{"compound": "Tl₃InBr₆", "space_group": "P4₂/m", "method": "r²SCAN+rVV10", "atomic volume [Å³ per atom]": 31}
{"compound": "ordered Ba₃BiSb₀.₅As₀.₅", "space_group": "P2₁/c", "method": "r²SCAN+rVV10", "atomic volume [Å³ per atom]": 47}